DFT results

[r2SCAN meta-GGA] GeSn [I4̄m2]: unit cell volume = 115.1 Å³, number of formula units Z = 2
[r2SCAN meta-GGA] Ni3SiS4 [C2]: unit cell volume = 266.4 Å³, number of formula units Z = 2
[GFN1-xTB (tight binding)] Al₂InP₃ [Imm2]: unit cell volume (Z = 2) = 275.6 Å³
[CHGNet 0.3.0 (machine-learned potential)] GaPdY [P6̄2m]: unit cell volume (9 atoms) = 180.7 Å³